DFT results

We ran HSE06 on Y6In2GaP3 (space group C2/m) and found that its bulk modulus is 65 GPa.
When CaZrAs (space group P4/nmm) is calculated with r2SCAN, the bulk modulus is 73 GPa.